| Compound | Symmetry | Theory | Result |
|---|---|---|---|
| Sr2MgCrN4 | Pmmn | r2SCAN shifted to the HSE06 gap | long-wavelength refractive index 2.45; ε∞ 5.99; refractive index at 589 nm 2.72; zero-frequency electronic birefringence Δn(0) 0.093; double refraction for 589 nm light 0.274; direct absorption edge (α = 1 μm⁻¹) 2.03 eV |
| RbTl2MoF6 | P21/c | r2SCAN+U shifted to the HSE06 gap | long-wavelength refractive index 1.73; ε∞ 2.98; refractive index at 589 nm 1.76; zero-frequency electronic birefringence Δn(0) 0.020; double refraction for 589 nm light 0.022; constringence 27 |
| BaVAs2O8 | P21/c | r2SCAN+U shifted to the HSE06 gap | long-wavelength refractive index 1.80; ε∞ 3.24; refractive index at 589 nm 1.82; zero-frequency electronic birefringence Δn(0) 0.060; double refraction for 589 nm light 0.063; constringence 45 |
| K2NaInBr4 | P2/m, No. 10 | r2SCAN+rVV10 shifted to the HSE06 gap | long-wavelength refractive index 1.82; ε∞ 3.32; refractive index at 589 nm 1.88; zero-frequency electronic birefringence Δn(0) 0.020; double refraction for 589 nm light 0.019; constringence 18 |
| Cd4OF6 | P42/nmc, No. 137 | r2SCAN shifted to the HSE06 gap | long-wavelength refractive index 1.66; ε∞ 2.77; refractive index at 589 nm 1.69; zero-frequency electronic birefringence Δn(0) 0.009; double refraction for 589 nm light 0.011; constringence 36 |
| BiCu6O8 | Fm-3m | r2SCAN shifted to the HSE06 gap | long-wavelength refractive index 2.90; ε∞ 8.39; refractive index at 589 nm 2.58; direct absorption edge (α = 1 μm⁻¹) 1.28 eV; calculated absorption onset energy minus bandgap 0.65 eV; direct absorption edge (α = 10 μm⁻¹) 1.33 eV |
| Cs4PdGe2O7 | P-1, No. 2 | r2SCAN shifted to the HSE06 gap | long-wavelength refractive index 1.71; ε∞ 2.92; refractive index at 589 nm 1.73; zero-frequency electronic birefringence Δn(0) 0.097; double refraction for 589 nm light 0.110; constringence 38 |
| NaPbMnO4 | Imma, No. 74 | r2SCAN+U shifted to the HSE06 gap | long-wavelength refractive index 2.08; ε∞ 4.33; refractive index at 589 nm 2.19; zero-frequency electronic birefringence Δn(0) 0.205; double refraction for 589 nm light 0.220; direct absorption edge (α = 1 μm⁻¹) 2.75 eV |
| K2ThCl6 | P21/c, No. 14 | r2SCAN+rVV10 shifted to the HSE06 gap | long-wavelength refractive index 1.65; ε∞ 2.73; refractive index at 589 nm 1.67; zero-frequency electronic birefringence Δn(0) 0.008; double refraction for 589 nm light 0.009; constringence 45 |
| Al4Cr2O9 | P-3c1, No. 165 | r2SCAN+U shifted to the HSE06 gap | long-wavelength refractive index 1.89; ε∞ 3.56; refractive index at 589 nm 1.91; zero-frequency electronic birefringence Δn(0) 0.008; double refraction for 589 nm light 0.008; constringence 47 |
| KBiBeF6 | P21/m, No. 11 | r2SCAN shifted to the HSE06 gap + spin-orbit coupling | long-wavelength refractive index 1.60; ε∞ 2.55; refractive index at 589 nm 1.62; zero-frequency electronic birefringence Δn(0) 0.019; double refraction for 589 nm light 0.020; constringence 43 |
| FeB2O4 | P-1, No. 2 | r2SCAN+U shifted to the HSE06 gap | long-wavelength refractive index 1.80; ε∞ 3.25; refractive index at 589 nm 1.82; zero-frequency electronic birefringence Δn(0) 0.013; double refraction for 589 nm light 0.014; constringence 53 |
| C40H32N2O4 | P-1, No. 2 | r2SCAN+rVV10 shifted to the HSE06 gap | long-wavelength refractive index 1.79; ε∞ 3.19; refractive index at 589 nm 1.83; zero-frequency electronic birefringence Δn(0) 0.238; double refraction for 589 nm light 0.272; constringence 24 |
| C4H9N7 | P21/m, No. 11 | r2SCAN+rVV10 shifted to the HSE06 gap | long-wavelength refractive index 1.66; ε∞ 2.74; refractive index at 589 nm 1.68; zero-frequency electronic birefringence Δn(0) 0.247; double refraction for 589 nm light 0.263; constringence 48 |
| InHfSbO6 | P-31c, No. 163 | r2SCAN shifted to the HSE06 gap | long-wavelength refractive index 1.98; ε∞ 3.90; refractive index at 589 nm 2.01; zero-frequency electronic birefringence Δn(0) 0.104; double refraction for 589 nm light 0.108; constringence 36 |
| RbAl(SeO4)2 | P-3, No. 147 | r2SCAN shifted to the HSE06 gap | long-wavelength refractive index 1.64; ε∞ 2.70; refractive index at 589 nm 1.66; zero-frequency electronic birefringence Δn(0) 0.011; double refraction for 589 nm light 0.013; constringence 57 |